PBEsol+DMFT predicts that Sc4CoZnAl2 [R-3m] has a Sommerfeld coefficient of 14.752 mJ/(mol K²).

r2SCAN+rVV10, harmonic, at constant volume predicts that P₂H [#12] has a Cv (r2SCAN, harmonic, T = 298 K) of 49.2 J/(mol K).

DFT-r2SCAN predicts that Pd₂AlBi [#123] has an energy above the ground-state hull of 123 meV/atom, a cohesive energy Ec of 4.02 eV/atom, a DOS at the Fermi level of 0.37 per eV per atom, a band value of the electronic specific heat coefficient of 3.44 mJ/(mol K²), a ρ of 10.39 g/cc and a formation energy per atom including spin-orbit coupling of -0.469 eV/atom.

DFT-r2SCAN predicts that LaFeZn11 [C2/m] has an energy above the ground-state hull of 74 meV/atom, a cohesive energy Ec of 2.08 eV/atom, a DOS at the Fermi level of 0.29 per eV per atom, a band value of the electronic specific heat coefficient of 8.7 mJ/(mol K²) and a ρ of 7.49 g/cc.

r2SCAN+U predicts that La₅NiFe₄O₁₅ [#12] has an energy above the ground-state hull of 10 meV/atom, a DOS at the Fermi level of 0.03 per eV per atom, a band value of the electronic specific heat coefficient of 2.0 mJ/(mol K²) and a ρ of 6.72 g/cc.

DFT-r2SCAN gives FePd₅Au₂ [#139] an energy above the ground-state hull of 48 meV/atom, a cohesive energy Ec of 4.09 eV/atom, a DOS at the Fermi level of 0.68 per eV per atom, a band value of the electronic specific heat coefficient of 12.80 mJ/(mol K²), a ρ of 13.31 g/cc and a formation energy per atom including spin-orbit coupling of -0.099 eV/atom.

DFT-r2SCAN predicts that LaPd₇Zn₅ [#44] has an energy above the ground-state hull of 80 meV/atom, a cohesive energy Ec of 3.66 eV/atom, a DOS at the Fermi level of 0.31 per eV per atom, a band value of the electronic specific heat coefficient of 9.5 mJ/(mol K²) and a ρ of 9.84 g/cc.

r2SCAN+rVV10 predicts that Ba₄SiAs₄ [#218] has a vibrational entropy S_vib at T = 50 K of 63.9 J/(mol K), a vibrational entropy S_vib at T = 100 K of 162.0 J/(mol K), a vibrational entropy S_vib at T = 200 K of 294.3 J/(mol K), a vibrational entropy S_vib at T = 298 K of 378.0 J/(mol K), a vibrational entropy S_vib at T = 600 K of 531.9 J/(mol K) and a vibrational entropy S_vib at T = 1000 K of 645.3 J/(mol K).

DFT-r2SCAN predicts that Pr₃Sb₅O₁₂ [#217] has a vibrational entropy S_vib at T = 50 K of 50 J/(mol K), a vibrational entropy S_vib at T = 100 K of 152 J/(mol K), a vibrational entropy S_vib at T = 200 K of 342 J/(mol K), a vibrational entropy S_vib at T = 298 K of 494 J/(mol K), a vibrational entropy S_vib at T = 600 K of 804 J/(mol K) and a vibrational entropy S_vib at T = 1000 K of 1050 J/(mol K).

r2SCAN+U gives CaLa2FeO6 [P-1] a Cv(50 K) of 38 J/(mol K), a Cv(100 K) of 89 J/(mol K), a Cv(200 K) of 163 J/(mol K), a Cv(298 K) of 200 J/(mol K), a Cv(600 K) of 235 J/(mol K) and a Cv(1000 K) of 244 J/(mol K).

PBEsol+DMFT gives D019 TiCo₃ [#194] a Sommerfeld coefficient of 23.988 mJ/(mol K²).

DFT-r2SCAN predicts that MgPt₂Cu [#123] has an energy above the ground-state hull of 0.0 meV/atom, a cohesive energy Ec of 4.82 eV/atom, a DOS at the Fermi level of 0.41 per eV per atom, a band value of the electronic specific heat coefficient of 3.88 mJ/(mol K²), a ρ of 13.83 g/cc and a formation energy per atom including spin-orbit coupling of -0.548 eV/atom.

PET-OMAD-S (machine-learned potential) gives GaB3P4 [Cm] an average linear CTE at 300 K of 3.020 ppm/°C, a mode-averaged Grüneisen parameter at T = 300 K of 0.567, a Cp at 300 K of 138.32 J/(mol K) and a 298.15 K entropy of 118.48 J/(mol K).

PBEsol+DMFT predicts that Ti₈Co₇Ir [#139] (at a pressure of 16 GPa) has a Sommerfeld coefficient of 72.42 mJ/(mol K²).

r2SCAN+rVV10 predicts that non-crystalline germanium-silicon-antimony-selenium (23 at.% Ge, 18 at.% Si, 18 at.% Sb and 41 at.% Se) (remark: a learned potential made the glass) has a vibrational entropy at 300 K of 4.50 k_B per atom and a zero point energy EZP of 32.4 meV/atom.

DFT-r2SCAN gives HfNbSnC [#164] an energy above the ground-state hull of 3 meV/atom, a cohesive energy Ec of 6.58 eV/atom, a DOS at the Fermi level of 0.31 per eV per atom, a band value of the electronic specific heat coefficient of 2.96 mJ/(mol K²), a ρ of 10.06 g/cc and a formation energy per atom including spin-orbit coupling of -0.663 eV/atom.